orthorhombic Y2AuSn (#38) by r²SCAN (remark: metallic, and in good metals electrons carry most of the heat) → Pugh's ductility index (B/G) 1.85, speed of sound (longitudinal) 4.14 km s⁻¹, transverse wave speed cT 2.32 km s⁻¹, Debye-averaged speed of sound 2.58 km s⁻¹, ΘD 259 K, minimum lattice thermal conductivity 0.56 W m⁻¹ K⁻¹
orthorhombic BaZnZr2N4 (#63) by r²SCAN → distance to the convex hull 0.0 meV per atom, energy of cohesion 5.59 eV/atom, density ρ 6.59 g/cm^3
trigonal NbV6W2 (#164) by r²SCAN → density ρ 9.74 g/cm^3, energy above the convex hull of competing phases 61 meV per atom, energy of cohesion 5.61 eV/atom, density of states at the Fermi level 0.89 per eV per atom
SrNiSi2 (R-3m) by r²SCAN → C11 200 GPa, C12 72.2 GPa, C13 38.4 GPa, C33 126 GPa, C44 52.0 GPa, C14 26.5 GPa
orthorhombic AlGeI (#63) by r²SCAN + spin-orbit coupling → valence-band spin splitting Δv 0.00 meV, spin-splitting parameter α of the valence band 0.00 eV Å, conduction-electron spin splitting 0.00 meV, linear spin-splitting coefficient of the conduction band 0.00 eV Å
rhombohedral Ti2ZrMoC4 (#160), neutral point defect Mo_Zr, simulation box of 32 atoms by r²SCAN → density of electronic states g(E) within roughly 0.4 eV on either side of the Fermi level 0.298 states/eV per atom
HfZrO4 (#7), point defect Y_Hf, atomically ordered alloy by HSE06 (remark: the host may rearrange around Y_Hf(+1)) → (0/+1) thermodynamic transition level above the valence band edge 0.47 eV, (0/+1) thermodynamic transition level below the conduction band edge 5.11 eV
BiCoO(AsO4) (P-1) by r²SCAN+U and HSE06 → frequency of the strongest IR mode 770 cm^-1, IR intensity of the most intense mode 778 km/mol, sum of infrared (IR) band intensities 5642 km/mol, highest LO frequency of the IR-active modes 879 cm^-1
orthorhombic Mo2SSe3 (#31) by PET-OMAD-S+D3(BJ) (machine-learned potential) → enthalpy of formation -0.79 eV/atom
tetragonal Fe3Ni4 (#139) by r²SCAN → density ρ 8.54 g/cm^3, energy above the convex hull of competing phases 83 meV per atom, energy of cohesion 4.67 eV/atom, density of states at the Fermi level 0.76 per eV per atom
monoclinic ZnMn10N8 (#12) by r²SCAN → enthalpy of formation -0.48 eV/atom
m-HfO2 by PBE0, of the electrons alone, at long wavelengths → birefringence 0.074, refractive index n 2.061; vs experimental value: HfO2 (monoclinic, P21/c): refractive index = 1.89 (film, at 630 nm, sputtered 180 min, 780 nm thick, spectrophotometry)